Computed values

Task: estimate the DFT-PBEsol result for the titanium nitride Ti₃N₄ (space group C2/m, monoclinic) (using the Hf₃N₄ cell parameters).
Answer: theoretical energy gap 0.44 eV
In the lab, unstrained Ti3N4 (phase not stated) shows an optical gap of 0.93 eV.

Q: What does DFT (LDA) give for GeSiC (space group P3m1, trigonal) (under 3 GPa pressure)?
A: The D(E) averaged from about 0.2 eV below to about 0.2 eV above EF is 0.190 states/eV per atom.

Q: What does r2SCAN with HSE06 band edges give for the point defect Asᵢ in zirconium oxide ZrO₂ (space group Pca2₁, orthorhombic) (at the defect's most favorable μ limit) (remark: further charges may be stable)?
A: The formation energy (EF = Eg/2) is 6.01 eV.

Q: What does r2SCAN with HSE06 band edges give for the point defect Liᵢ in A-La₂O₃ (at the defect's most favorable μ limit) (remark: further charges may be stable)?
A: The formation energy (EF = Eg/2) is -0.08 eV.

Task: estimate the DFT-r2SCAN result for Ta3O8 (space group Pmma).
Answer: Bader partial charge averaged over Ta sites 3.08 e and Bader partial charge averaged over O sites -1.16 e

Q: What does r2SCAN with HSE06 band edges give for the point defect Va_Sc in scandium vanadium oxide ScVO₄ (space group Cmcm, orthorhombic) (at the defect's most favorable μ limit) (remark: further charges may be stable)?
A: The formation energy (EF = Eg/2) is 4.02 eV.

Task: estimate the DFT-r2SCAN result for the palladium indium arsenide Pd₅InAs (space group P4/mmm, tetragonal).
Answer: compression modulus 161 GPa

Task: estimate the PET-OMat-S (machine-learned potential) result for the (110) face of Ta-V-W compound Ta₃VW₂ (space group P4/mmm, tetragonal) (9.0-Å-thick slab).
Answer: surface formation energy 2.55 J/m²